Mg2B2O5 [P-1], O vacancy, site 2i at 0.06 0.86 0.3; r2SCAN with HSE06 band edges; ZPL energy for electron capture by the +2 charge state 3.66 eV; relaxation energy for electron capture in charge state +2 2.46 eV; mean phonon energy E<sub>ph</sub> for capture of an electron by the +2 charge state 51 meV; lower bound on the HR factor for electron capture at charge +2 48.1; classical barrier height E<sub>b</sub> for radiationless electron capture at defect charge +2 0.14 eV; emission maximum assuming radiative electron capture by a center of charge +2 1.19 eV
Y2ZnS4 [Pnma], Y vacancy, site 4c at 0.23 0.25 0.49; r2SCAN with HSE06 band edges; ZPL energy for electron capture by the +1 charge state 1.88 eV; relaxation energy for electron capture in charge state +1 1.33 eV; mean phonon energy E<sub>ph</sub> for capture of an electron by the +1 charge state 23 meV; lower bound on the HR factor for electron capture at charge +1 58.0; classical barrier height E<sub>b</sub> for radiationless electron capture at defect charge +1 0.06 eV
polar orthorhombic zirconium(IV) oxide, Fe-on-Zr substitution (FeZr); r2SCAN with HSE06 band edges; zero-phonon line (ZPL) for hole capture at q = -2 3.58 eV; Franck–Condon relaxation energy on hole trapping by the -2 charge state 0.87 eV; average phonon energy for hole capture in charge state -2 66 meV; lower-bound estimate of the Huang–Rhys parameter S for hole trapping in charge state -2 13.3; classical barrier for nonradiative hole capture in charge state -2 2.09 eV; photoluminescence peak energy for radiative recombination of a valence-band hole with the defect in charge state -2 2.70 eV
thorium nitride iodide [P4/nmm], vacant Th site (VTh); r2SCAN+rVV10 with HSE06 band edges; zero-phonon line (ZPL) for hole capture at q = 0 1.86 eV; Franck–Condon relaxation energy on hole trapping by the 0 charge state 0.95 eV; average phonon energy for hole capture in charge state 0 108 meV; classical barrier for nonradiative hole capture in charge state 0 0.22 eV; photoluminescence peak energy for radiative recombination of a valence-band hole with the defect in charge state 0 0.91 eV; emission linewidth at 300 K for hole capture by the 0 charge state 0.77 eV